## CdSnAsSb (Cc)
SevenNet-0 (machine-learned potential) results
unit cell volume: 521.5 Å³
number of atoms in the cell: 16
volume per atom: 32.59 Å³

## TaAg6Al5 (Cmmm)
DFT (PBEsol) results
unit cell volume (24 atoms): 394.0 Å³

## AgCuGa2Se4 (I-4)
DFT (r2SCAN) results
unit cell volume (16 atoms): 372.8 Å³

## InGaAsSb (Cm)
DFT (r2SCAN) results
unit cell volume: 459.9 Å³
number of atoms in the cell: 16

## Ti6Re2Os3Hg5 (Pmmm)
r2SCAN+rVV10 results
unit cell volume (Z = 1): 284.0 Å³

## CTi2O6 (C2)
revPBE results
unit cell volume: 259.7 Å³
number of atoms in the cell: 18

## Pt3S2Br2 (Immm)
r2SCAN+rVV10 results
unit cell volume: 302.5 Å³
number of formula units Z: 2

## Ta4GeC3 (R-3m)
DFT (r2SCAN) results
unit cell volume (hexagonal axes): 307.4 Å³
number of formula units Z: 3
volume per atom: 12.81 Å³

## L12-ordered Mn3Ir
DFT (r2SCAN) results
unit cell volume: 55.60 Å³
number of atoms in the cell: 4

## PbCdSTe (R3m)
DFT-LDA results
unit cell volume (hexagonal axes): 363.2 Å³
number of formula units Z: 3

## Fe5MnCoNi5 (Cm)
MEAM (force field) results
unit cell volume: 276.7 Å³
number of atoms in the cell: 24

## HgSnCl6 (R-3)
DFT (r2SCAN) results
unit cell volume (hexagonal axes, Z = 3): 613.4 Å³

## InGa4Sb5 (R3m)
PET-OMat-S (machine-learned potential) results
unit cell volume (hexagonal axes): 939.6 Å³
number of atoms in the cell: 30

## CoNiSi2 (Pmc21)
DFT (r2SCAN) results
unit cell volume: 93.41 Å³
number of formula units Z: 2
volume per atom: 11.68 Å³

## chalcopyrite copper aluminum diselenide
PBE+D3 results
unit cell volume (16 atoms): 341.8 Å³

## DyFe2B2 (Fddd)
DFT (r2SCAN) results
unit cell volume: 489.6 Å³
number of formula units Z: 8
volume per atom: 12.24 Å³

## NiCu (Pm-3m)
SCAN results
unit cell volume (Z = 1): 21.49 Å³

## HfCuGaAl (Pmmm)
hybrid DFT (HSE06) results
unit cell volume: 64.02 Å³
number of atoms in the cell: 4
volume per atom: 16.00 Å³

## Cr2Nb3O10 (P42/mnm)
r2SCAN+U results
unit cell volume: 331.5 Å³
number of atoms in the cell: 30

## In2TeSe (P-6m2)
optPBE-vdW results
unit cell volume: 276.9 Å³
number of formula units Z: 2

## Ag2BeSnS4 (I-42m)
DFT (r2SCAN) results
unit cell volume (Z = 2): 338.1 Å³

## KSb (P21/c)
AM05 results
unit cell volume: 616.5 Å³
number of formula units Z: 8

## SnGe3 (P-4m2)
revPBE results
unit cell volume (4 atoms): 110.0 Å³
volume per atom: 27.50 Å³

## InGaN2 (P4/mmm)
MACE-MPA-0 (machine-learned potential) results
unit cell volume: 46.11 Å³
number of formula units Z: 1

## Ni8RhTe8 (Fm-3m)
DFT (r2SCAN) results
unit cell volume: 1396 Å³
number of formula units Z: 4

## SrMg2NSb (P4/mmm)
DFT-LDA results
unit cell volume: 97.33 Å³
number of formula units Z: 1

## TiVIr6 (P-6m2)
hybrid DFT (HSE06) results
unit cell volume: 110.7 Å³
number of formula units Z: 1

## HfTiZnN (P63mc)
DFT (r2SCAN) results
unit cell volume (Z = 2): 114.5 Å³
volume per atom: 14.31 Å³

## LiCaFeN2 (P21/c)
DFT (r2SCAN) results
unit cell volume (Z = 4): 229.4 Å³
volume per atom: 11.47 Å³

## CdMnO2 (P3m1)
MACE-MPA-0 (machine-learned potential) results
remark: not the ground state
unit cell volume (Z = 1): 62.18 Å³
volume per atom: 15.54 Å³

## LiNa7O4 (C2/m)
MACE-MPA-0 (machine-learned potential) results
unit cell volume: 378.6 Å³
number of formula units Z: 2

## HfZrSi2O8 (Cm)
DFT (PBEsol) results
unit cell volume: 288.3 Å³
number of atoms in the cell: 24